compound, space group, method, CIE 1976 lightness, a* (CIELAB colour), colour coordinate b*, chroma in the CIE L*a*b* colour space
FePd4, I4/m, r2SCAN, 87, 0.00, 3, 3
Nb4FeP, P4/mcc, r2SCAN, 81, -1, 1, 2
Zn2RhGe, P63/mmc, r2SCAN, 76, -3, -3, 4
In2Pd3Sc2, R-3m, r2SCAN, 77, -1, 5, 5
Sr2Cu15Zn2, R-3m, r2SCAN, 84, 5, 5, 6
CoLa2, Pnma, r2SCAN, 80, -1, -2, 2
NbTe3, Cmcm, r2SCAN+rVV10, 75, -3, 0.00, 3
ScTiSnC, P-3m1, r2SCAN, 77, -2, 7, 7
BaPd2Bi2, P4/nmm, r2SCAN+rVV10, 68, 20, 4, 21
AuFe4V, F-43m, r2SCAN, 80, -2, 0.00, 2
Zn6MgY5, Immm, r2SCAN, 76, 2, -3, 3
RhFe2O6, P42/mnm, r2SCAN+U, 66, 3, 7, 7
RhRuTaMg, F-43m, r2SCAN, 74, 5, -3, 6
IrRh2O6, Pnnm, r2SCAN, 59, 1, -3, 4
Sn3Pd12As, P4/mmm, r2SCAN, 85, -1, 1, 2
Ga2Pd3Mg, P4/mmm, r2SCAN, 76, 12, 11, 16
Y2RhAuGa4, Amm2, r2SCAN, 77, 1, 4, 5
Ni3HfSc2, Cmmm, r2SCAN, 67, 0.00, -3, 3
Ag4Mg3, R-3, r2SCAN, 85, 7, -10, 12
PdCo3Se8, C2/m, r2SCAN+rVV10, 77, 0.00, -1, 1
Ba3RhPt6B2, R-3m, r2SCAN, 75, 3, 2, 4
PtPd3Y2Si4, P-4m2, r2SCAN, 76, -1, 10, 10
AlTb, Pbcm, r2SCAN, 78, 0.00, 5, 5
Al4Pd5Ta, P4/mmm, r2SCAN, 77, 6, 25, 26
AlCsSi, P4/nmm, r2SCAN+rVV10, 69, -1, -9, 9
Zn2LaGe2, I4/mmm, r2SCAN, 82, 1, 3, 3
Sn4Cu, I4/mmm, r2SCAN, 95, -1, 1, 2
ordered La3In0.5Ga0.5, P4/mmm, r2SCAN, 86, -1, 3, 3
YRh2PtB, P4/mmm, r2SCAN, 80, -1, 1, 1
InAgZr, P63/mmc, r2SCAN, 76, 3, 3, 5
Cr2EuAs2, I4/mmm, r2SCAN, 65, 1, -2, 2
NiCrP, P-62m, r2SCAN, 74, -1, 4, 4